Within DFT (r2SCAN), Cu₂Au₄Zn₅ [P2/m] is found to have a calculated band gap with SOC of 0.00 eV.
LaCoSi [P4/nmm] was studied in r²SCAN+rVV10, where its average vibrational frequency of the lanthanum atoms equals 113 1/cm, its average vibrational frequency of the cobalt atoms equals 202 1/cm and its average vibrational frequency of the silicon atoms equals 308 1/cm.
Within DFT (r2SCAN), Sr8Ca2La [C2/m] is found to have a ΔHf of 0.05 eV atom⁻¹.
ZrTiMn2Co2Ga2 [P-4m2] (2 + 2 superlattice) was studied in DFT (PBEsol), where its theoretical density equals 8.155 g/cm^3, its mean nearest-neighbor separation equals 2.541 Å, its a-axis length equals 4.173 Å, its unit-cell parameter c equals 11.84 Å, its average nearest-neighbor distance around Ti (CN = 8) equals 2.523 Å and its average nearest-neighbor distance around Zr (CN = 8) equals 2.595 Å.
D022 MoNi3 [I4/mmm] was studied in DFT (PBEsol), where its calculated band gap equals 0.00 eV.
Within DFT (r2SCAN), ZnSbF5 [Cc] is found to have an elastic stiffness C44 of 16.0 GPa, an elastic stiffness C55 of 35.0 GPa, an elastic stiffness C66 of 8.8 GPa, an elastic stiffness C15 of -23.6 GPa, an elastic stiffness C25 of 16.0 GPa and an elastic stiffness C35 of -10.3 GPa.
C₁₂H₁₂N₁₀NiO₄S₂ [P-1] was studied in r²SCAN+rVV10, where its elastic stiffness C44 equals 12.1 GPa, its elastic stiffness C55 equals 8.5 GPa, its elastic stiffness C66 equals 9.7 GPa, its elastic stiffness C14 equals 5.7 GPa, its elastic stiffness C15 equals -0.7 GPa and its elastic stiffness C16 equals 1.5 GPa.
Within hybrid DFT (HSE06), the V_O defect in Mg₃WO₆ [R-3] (site 18f at 0.02 0.2 0.4) (remark: further charges may be stable) is found to have a trap level Et − Ev (+/2+) of 3.81 eV, a trap depth Ec − Et (+/2+) of 1.00 eV, a trap level Et − Ev (0/+) of 4.21 eV and a donor ionization energy (0/+) of 0.60 eV.
Within DFT (r2SCAN), Sr₄V₄O₁₁ [C2] is found to have an average volume per atom of 12.9 Å³ per atom.
CaScLi₂Ga₂ [P-3m1] was studied in MACE-MPA-0 (machine-learned potential), where its bulk modulus B0 equals 36 GPa.
Within DFT (r2SCAN), magnesium telluride [R3m] is found to have a single-crystal elastic constant C33 of 63.11 GPa, a single-crystal elastic constant C44 of 11.71 GPa, a Poisson's ratio (Voigt–Reuss–Hill average) of 0.340, a longitudinal wave speed cL in a polycrystal of 3.868 km s⁻¹, a transverse elastic wave velocity in the polycrystal of 1.904 km s⁻¹ and a Debye temperature from elastic constants of 197.0 K.
Cu₂HgSiTe₃Se [Cm] was studied in r²SCAN+rVV10, where its average volume per atom equals 26.2 Å³ per atom.
Ir₄Bi₃SbSe₄ [R3] was studied in hybrid DFT (HSE06), where its optical transition energy (median) equals 3.912 eV and its mixing enthalpy with respect to P213 IrBiSe and P213 IrSbSe equals 4.336 meV/atom.
LaCu₂Ag [R-3m] was studied in DFT (r2SCAN), where its average Bader volume of La equals 23.6 Å^3, its average Bader volume of Cu equals 17.8 Å^3 and its average Bader volume of Ag equals 21.7 Å^3.
Within DFT (r2SCAN), BaRh₂P₄ [I4/mmm] is found to have a Ba-site Vzz of -6.91 ×10²¹ V/m², an asymmetry parameter of the electric field gradient at Ba of 0.00, an abs(CQ) for Ba of 39.4 MHz, a highest zero-field quadrupole resonance frequency of the Ba nuclei of 19.7 MHz, a Rh-site Vzz of 2.37 ×10²¹ V/m² and an asymmetry parameter of the electric field gradient at Rh of 0.00.
Within PET-MAD-S 1.6 (machine-learned potential), Ge₂Sn₂Si₃C [Amm2] is found to have a transverse elastic wave velocity in the polycrystal of 3.034 km s⁻¹ and a Debye temperature from elastic constants of 361.6 K.